DFT results

* BiSbAs2O10 in P-1: WC unit cell volume (Z = 1) 199.7 Å³
* Sr2AuP in R3m: HSE06 cell volume (hexagonal axes) 389.7 Å³, number of formula units Z 3, volume per atom 32.47 Å³
* alpha-Ti in P63/mmc: LDA cell volume V (2 atoms) 32.39 Å³
* NiGe3 in R-3m, rhombohedral: r2SCAN unit cell volume (hexagonal axes, 24 atoms) 435.6 Å³, volume per atom 18.15 Å³
* Mn2O3 in Imm2: r2SCAN+U unit cell volume (Z = 2) 108.9 Å³
* MoGeSi in I4mm: PBEsol conventional cell volume (6 atoms) 84.23 Å³, volume per atom 14.04 Å³
* LaSc2Al in P4/mmm: r2SCAN cell volume (4 atoms) 99.80 Å³, volume per atom 24.95 Å³
* TaW5Ti in Fmm2: MACE-MPA-0 (machine-learned potential) conventional cell volume 459.4 Å³, number of formula units Z 4
* La4Rh4InGa in C2/m: SevenNet-l3i5 (machine-learned potential) unit cell volume (20 atoms) 461.2 Å³
* YBiFe2O6 in R3, rhombohedral: r2SCAN+U unit cell volume (hexagonal axes, 30 atoms) 361.2 Å³
* NaFeAs in P4/nmm: r2SCAN unit cell volume 113.2 Å³, number of atoms in the cell 6, volume per atom 18.87 Å³
* O1-CoO2: rev-vdW-DF2 unit cell volume 28.51 Å³, number of formula units Z 1
* Mg2Co3Pd3C2 in P-4m2: PBEsol cell volume V (10 atoms) 121.2 Å³
* KAg2BS3 in Imm2, orthorhombic: r2SCAN+rVV10 unit cell volume 289.9 Å³, number of formula units Z 2
* InGa2N3 in I-4m2: SCAN+rVV10 unit-cell volume 151.3 Å³, number of atoms in the cell 12
* InScO3 in P3m1, trigonal: r2SCAN volume of the conventional unit cell (Z = 1) 59.12 Å³, volume per atom 11.82 Å³
* Na6PdGe2S8 in P-1, triclinic: rev-vdW-DF2 unit cell volume 384.5 Å³, number of formula units Z 1
* La2Sc2PbSi in I4mm, tetragonal: PBEsol unit cell volume (Z = 2) 320.1 Å³, volume per atom 26.68 Å³
* CdZn3Te4 in P-43m, cubic: r2SCAN+D3(BJ) unit cell volume 236.9 Å³, number of formula units Z 1, volume per atom 29.61 Å³
* Be5Co in F-43m: MACE-MPA-0 (machine-learned potential) unit-cell volume 193.6 Å³, number of formula units Z 4
* ZrNbGa2Al2 in C2/m, monoclinic: r2SCAN conventional cell volume 403.0 Å³, number of formula units Z 4
* ZnGa3Al4 in P4/mmm, tetragonal: r2SCAN conventional cell volume 129.5 Å³, number of formula units Z 1
* Lu8O8H3F5 in R3m, rhombohedral: r2SCAN unit cell volume (hexagonal axes) 877.2 Å³, number of atoms in the cell 72
* PtMn3 in Pm-3m, cubic: PBE (remark: not the ground state) unit cell volume (4 atoms) 48.31 Å³